[SCAN+rVV10] SnMoS₄ in Cm (remark: doubtful: it includes the strain energy of another functional's geometry): heat of formation = -0.41 eV per atom